## ZnAlF5·2H2O (Imma)
r2SCAN+D4 results
net moment: 0.00 μB/formula unit

## InGa6Se10 (R32)
r2SCAN+rVV10 results
total spin moment: 0.00 μB per formula unit

## CaTbAl4 (F-43m)
BEEF-vdW results
remark: 4f moments left out
net moment: 0.00 μB/formula unit

## Y2Rh3In5 (Cmc21)
r2SCAN+rVV10 results
net moment per formula unit: 0.00 μB